orthorhombic Hg4 S1 Se2 Te1 [Pmm2, #25] / r²SCAN / energy difference ΔE with respect to the P$\bar{4}$m2 ordered configuration 1.749 meV atom⁻¹